TaNbWMo (F-43m) / SevenNet-l3i5 (machine-learned potential) / unit cell volume: 272.8 Å³ / number of formula units Z: 4
SnHg2ZnTe4 (#160) / PET-MAD-S 1.6 (machine-learned potential) / unit cell volume (hexagonal axes, Z = 3): 864.0 Å³
CuBiCl4 (C2/m) / optB88-vdW / unit cell volume: 295.3 Å³ / number of formula units Z: 2
Ca2ZrPbO6 (#12) / SevenNet-l3i5 (machine-learned potential) / unit cell volume: 279.5 Å³ / number of formula units Z: 2
In10GaSn (#5) / DFT-PBE / unit cell volume: 648.1 Å³ / number of atoms in the cell: 24 / volume per atom: 27.00 Å³
Na2LaNbO5 (P4/nmm) / DFT (r2SCAN) / unit cell volume: 272.2 Å³ / number of atoms in the cell: 18 / volume per atom: 15.12 Å³
CdTiO2Se (#123) / RPBE / unit cell volume: 82.82 Å³ / number of formula units Z: 1 / volume per atom: 16.56 Å³
β-HgS (#216) / r²SCAN+D3(BJ) / unit cell volume: 206.2 Å³ / number of atoms in the cell: 8
CdCl2-type CdBr2 (R-3m) / PET-OMAD-S+D3(BJ) (machine-learned potential) / unit cell volume (hexagonal axes, 9 atoms): 241.4 Å³
Ca5SiO4(PO4)2 (#19) / DFT (r2SCAN) / unit cell volume (80 atoms): 1044 Å³ / volume per atom: 13.05 Å³
KGeAs (#186) / DFT (r2SCAN) / unit cell volume: 163.4 Å³ / number of formula units Z: 2
URuSn5 (P4/mmm) / MACE-MPA-0 (machine-learned potential) / unit cell volume: 163.5 Å³ / number of formula units Z: 1